Calculations on MoCoGa intermetallic (F-43m, no. 216) with HISS yield a me* of 0.09 m_0. Calculations on ReTl2I4Cl2 (C2/m, no. 12) with r²SCAN+rVV10 yield a me* of 1.10 m_0. Calculations on Cs3InS3 (cesium indium sulfide) (C2/m, no. 12) with r²SCAN+rVV10 yield a me* of 0.37 m_0. Calculations on Ba2GaAsTe5 (Cmc21) with r²SCAN+rVV10 yield a me* of 0.25 m_0. Calculations on Rb2LiCl3 (rubidium lithium chloride) (Cmcm, no. 63) with r²SCAN+rVV10 yield a me* of 0.44 m_0. With r²SCAN+rVV10, we obtain for K2EuBr4 (Pbam) a me* of 0.42 m_0. With r2SCAN, we obtain for laurionite-type lead hydroxybromide a me* of 0.82 m_0. With r²SCAN+D3(BJ), we obtain for sulfur (Cmcm, no. 63) (under 1.5 GPa) (remark: doubtful) a me* of 0.26 m_0.